First-principles data

## AuLa<sub>4</sub>Pt<sub>3</sub> (Pmm2), neutral platinum on the lanthanum site (Pt<sub>La</sub>) (next to 7 Pt), 32-atom host supercell, chemical potentials taken from the elemental phases
r2SCAN+SOC results
remark: doubtful: it includes the strain energy of another functional's geometry
E<sub>f</sub>: 2.4 eV